cubic BZO by DFT-r2SCAN → conventional cell volume (5 atoms) 74.26 Å³, volume per atom 14.85 Å³
tungsten diboride [R3̄m] by optB86b-vdW → conventional cell volume (hexagonal axes, Z = 3) 86.13 Å³, volume per atom 9.570 Å³
AgNi3Sn3 [Cm] by DFT-PBEsol → conventional cell volume (14 atoms) 237.3 Å³, volume per atom 16.95 Å³
Fe4 Gd3 Ge4 [Immm] by PBE+U → conventional cell volume 393.4 Å³, number of formula units Z 2, volume per atom 17.88 Å³
Ge2 Ho1 Na1 Te4 [R3̄m] by r2SCAN+rVV10 → conventional cell volume (hexagonal axes) 701.0 Å³, number of atoms in the cell 24
Cl4 O3 S1 U2 [R3m] by r2SCAN+D3(BJ) → conventional cell volume (hexagonal axes, 30 atoms) 652.1 Å³, volume per atom 21.74 Å³
Ga3Zr8Si5Te8 [P-4m2] by DFT-r2SCAN → conventional cell volume (Z = 1) 646.1 Å³
Ni4 Pd1 Ti1 [F4̄3m] by DFT-r2SCAN → conventional cell volume 287.8 Å³, number of formula units Z 4
Ge1 N8 Si5 [Pm] by DFT-r2SCAN → conventional cell volume 149.8 Å³, number of atoms in the cell 14
rock-salt CaO [Fm-3m] by PET-MAD-S 1.6 (machine-learned potential) → conventional cell volume (8 atoms) 110.5 Å³
Mo2 S8 Zr1 [P3̄m1] by rVV10 → conventional cell volume (11 atoms) 282.3 Å³
Co9 Ta2 W1 [R3m] by EAM (force field) → conventional cell volume (hexagonal axes, 36 atoms) 440.0 Å³, volume per atom 12.22 Å³
Cu4 Ge1 Se6 Si1 [Cm] by DFT-r2SCAN → conventional cell volume (24 atoms) 508.0 Å³
Al2 Ga1 In1 P4 [R3m] by PET-OMat-S+D3(BJ) (machine-learned potential) → conventional cell volume (hexagonal axes) 1030 Å³, number of atoms in the cell 48
B1 N6 P3 [P1] by DFT-r2SCAN → conventional cell volume 99.40 Å³, number of formula units Z 1
B4PAsBi2 [R3m] by DFT-HSE06 → conventional cell volume (hexagonal axes, Z = 3) 389.3 Å³, volume per atom 16.22 Å³
B4 Nb1 Ti2 [Immm] by MS0 → conventional cell volume 138.7 Å³, number of formula units Z 2
C1 Ge4 Si2 Sn1 [P1] by GFN1-xTB (tight binding) → conventional cell volume (Z = 1) 164.6 Å³, volume per atom 20.57 Å³
Ga1 In1 O6 Sc2 [R3] by DFT-r2SCAN → conventional cell volume (hexagonal axes, 30 atoms) 343.0 Å³
CsCl-type CoFe by EAM (force field) → conventional cell volume 22.75 Å³, number of formula units Z 1
Cd2 Cu1 Pt3 [P3̄m1] by DFT (LDA) → conventional cell volume (6 atoms) 90.78 Å³
palladium cobaltate [P6₃/mmc] by r2SCAN+U → conventional cell volume (8 atoms) 82.16 Å³
Co1 Te2 Zn1 [P4̄m2] by DFT-PBEsol → conventional cell volume 101.9 Å³, number of atoms in the cell 4, volume per atom 25.48 Å³
Li1 O6 Pb2 Ti1 [I4/m] by DFT-r2SCAN → conventional cell volume (Z = 2) 236.8 Å³